Simulation summary

r2SCAN gives PtMgGe₂ (space group #63) a ρλ product along the least favorable axis of 19.8 ×10⁻¹⁶ Ω m².
r2SCAN gives SnV₂Ta (space group #123) a ρλ product along the least favorable axis of 15.8 ×10⁻¹⁶ Ω m².